## amorphous Ge47Se28Te25
r²SCAN+rVV10 results
remark: a learned potential made the glass
density: 5.16 g/cm³

## ZrS2Br2 in C2/m, no. 12
r²SCAN+rVV10 results
density: 3.97 g/cm³
energy above competing phases: -8 meV/atom
cohesive energy: 4.39 eV/atom

## a-Sb18Se30Te52
r²SCAN+rVV10 results
remark: a learned potential made the glass
density: 5.49 g/cm³

## Zr8C2N in C2/m
r2SCAN results
density: 6.35 g/cm³

## chromium tantalate (CrTaO4) in P2/c, no. 13
r²SCAN+U results
density: 7.69 g/cm³
energy above competing phases: -26 meV/atom

## a-(TeO2)0.65(Li2O)0.15(ZnO)0.2
r²SCAN+rVV10 results
remark: a learned potential made the glass
density: 5.00 g/cm³

## Cd2BeTe3 (cadmium beryllium telluride) in Cc, no. 9
r²SCAN+rVV10 results
density: 5.71 g/cm³
energy above competing phases: 17 meV/atom
cohesive energy: 2.82 eV/atom

## KGdCuO3 (potassium gadolinium copper oxide) in Immm, no. 71
r²SCAN+U results
density: 5.80 g/cm³
energy above competing phases: 125 meV/atom

## intermetallic Ti4MnAu3 in P4/mmm, no. 123
r2SCAN results
density: 10.89 g/cm³
mean distance to the nearest neighbour: 2.728 Å
lattice constant a: 2.995 Å
lattice constant c: 14.24 Å
mean distance from the Au site to its 14 nearest neighbours: 3.005 Å

## SrSCl in Immm, no. 71
r²SCAN+U results
density: 3.10 g/cm³
energy above competing phases: 16 meV/atom

## a-Bi2O3-SiO2-TeO2 (31.7 mol% SiO2 and 22 mol% Bi2O3, balance TeO2)
r²SCAN+rVV10 results
remark: a learned potential made the glass
density: 5.961 g/cm³
Young's modulus: 47.701 GPa
mean coordination of the cations: 4.527
mean bond length: 2.038 Å
formation energy: -1.701 eV/atom

## BaRu3O12 (barium ruthenium oxide) in R3c, no. 161
r2SCAN results
density: 2.96 g/cm³